Computed values

titanium nickel silicide TiNi₂Si₆ (P3̄m1, trigonal), (101̄0) surface, 9.6 Å slab / r2SCAN / density of electronic states g(E) within roughly 0.2 eV on either side of the Fermi level 0.361 states/eV per atom